Calculated properties

When CdGeI4 (space group P-3m1) is calculated with G0W0 with spin-orbit coupling, the computed energy gap is 2.86 eV.
We ran HSE06 on olivine S4Yb2Zn and found that its computed energy gap is 1.79 eV. In experiments on it, the band gap is 2.5 eV (olivine type).
We ran HSE06 on As2CaCrO7 (space group P2_1/c) and found that its computed energy gap is 2.72 eV.
We ran HSE06 on Cu2O (space group Pn-3m) and found that its computed energy gap is 2.08 eV. In the lab, Cu2O (Pn-3m) shows a band gap of 2.06 eV (cuprite).
We ran HSE06 on the Cl2IRbSn (001) surface (space group P2_1/m) (8.2 Å thick film) and found that its computed energy gap is 3.03 eV.
We ran HSE06 on Tb2GeTaN5 (space group Cmc21) (remark: 4f levels left out) and found that its computed energy gap is 1.08 eV.
When CrMnAl2 (space group P4mm) is calculated with r2SCAN, the computed energy gap is 0.00 eV.
We ran HSE06 on Ag2In2S6Si (space group Cc) and found that its computed energy gap is 2.12 eV. In the lab, Ag2In2S6Si (Cc) shows a band gap of 2.0 eV (monoclinic).
When Cu2F8Sb (space group C2/m) is calculated with HSE06, the computed energy gap is 0.00 eV.
We ran r2SCAN on CeCu2S5Sr2 (space group C2/m) and found that its computed energy gap is 0.38 eV.
We ran r2SCAN on aluminium tantalate (space group C2/m) and found that its computed energy gap is 4.64 eV.
We ran HSE06 on Cl6MgV2 (space group C2/m) and found that its computed energy gap is 4.36 eV.
When Co2IrW (space group Cmcm) is calculated with mBEEF, the computed energy gap is 0.00 eV.
When BrCl6Sb (space group C2/m) is calculated with G0W0 with spin-orbit coupling, the computed energy gap is 3.55 eV.
We ran HSE06 on AlF7Rb3 (space group P4/mbm) and found that its computed energy gap is 0.00 eV.
When CdF6K2Ni (space group Fm-3m) is calculated with HSE06, the computed energy gap is 5.31 eV.